DFT results

- SmYO₂Br₂ (Imma), -1% biaxial strain in the (001) plane: rVV10 maximum first-shell bond length around samarium 2.311 Å